Compound, Symmetry, System, Theory, Result
Cd₅ZnS₄Se₂, P3m1, -, PBEsol, harmonic average of the effective mass of holes over crystal directions 0.291 mₑ; GH 17.24 GPa; VRH Young's modulus 47.13 GPa; elastic constant C11 80.49 GPa; elastic constant C12 47.73 GPa
tetragonal zircon BiVO₄, -, "biaxially strained by +2.4% in the (001) plane, cell otherwise fixed", r2SCAN, harmonic average of the effective mass of holes over crystal directions 0.916 mₑ; strain energy 10.93 meV atom⁻¹; average in-plane stress (σxx + σyy)/2 (tensile > 0) 5.065 GPa